Task: estimate the r2SCAN result for Ti<sub>3</sub>Pd<sub>3</sub>Au<sub>2</sub> (#123).
Answer: net moment 0.00 μB per atom

Task: estimate the r2SCAN+rVV10 result for SrPdSb (#187).
Answer: elastic constant (C11) 126 GPa, elastic constant (C12) 77.7 GPa, elastic constant (C13) 38.4 GPa, elastic constant (C33) 57.5 GPa and elastic constant (C44) 27.0 GPa

Task: estimate the r2SCAN result for FePt5Cu4 (P4/mmm).
Answer: states at the Fermi level 0.58 per eV per atom

Task: estimate the r2SCAN result for the (10-14) surface of Al7Si2P7 (R3m).
Answer: surface energy 1.04 J/m²

Q: What does SG4 give for NaMg<sub>2</sub>AlSe<sub>4</sub> (#121)?
A: The volume is 25.9 Å³ per atom.

Task: estimate the r2SCAN result for LaRh3SnB (Cmcm).
Answer: plasma frequency 2.45 eV, rms Fermi velocity 3.48 ×10⁵ m/s, resistivity times mean free path 30.2 ×10⁻¹⁶ Ω m², lowest plasma frequency 1.90 eV, highest plasma frequency 2.75 eV and resistivity times mean free path along best axis 25.8 ×10⁻¹⁶ Ω m²

Task: estimate the r2SCAN result for Sc<sub>5</sub>Mg<sub>2</sub>RuIr<sub>2</sub> (#127).
Answer: nearest neighbours (Sc–Ir) 2.66 Å, nearest neighbours (Sc–Ru) 2.77 Å and nearest neighbours (Mg–Ir) 2.89 Å

Task: estimate the r2SCAN result for Mg (P63/mmc).
Answer: interband ε2 (3 eV) 1.9 and interband ε2 (5 eV) 0.33

Q: What does r2SCAN give for a (01-12)-oriented surface of ordered ScTe<sub>0.5</sub>Se<sub>0.5</sub> (#160) (terminated by Sc over Se, Sc and Te)?
A: The work function is 2.80 eV.

Task: estimate the r2SCAN with spin–orbit coupling result for mobile electrons in NaBa<sub>4</sub>CuO<sub>4</sub>(CO<sub>3</sub>)<sub>2</sub> (#121).
Answer: highest power factor over relaxation time (300 K) 7.3 ×10¹⁰ W/(m K² s), highest power factor over relaxation time (600 K) 13 ×10¹⁰ W/(m K² s) and highest power factor over relaxation time (900 K) 17 ×10¹⁰ W/(m K² s)

Q: What does r2SCAN give for BaAuIn<sub>2</sub> (#63)?
A: The unscreened plasma energy of free electrons is 3.94 eV, the least unscreened plasma energy over polarisations is 3.33 eV, the lowest plasmon is 9.71 eV, the sunlight absorbed by an opaque piece is 42 %, the daylight through a 10 nm film is 24 % and the width of hyperbolic range is 0.00 eV.

Task: estimate the HSE06 result for In vacancy in YSc2In3Se6 (C2/m) (site 4h at 0 0.16 0.5).
Answer: transition level above valence band (0/-1) 0.00 eV and transition level below conduction band (0/-1) 0.73 eV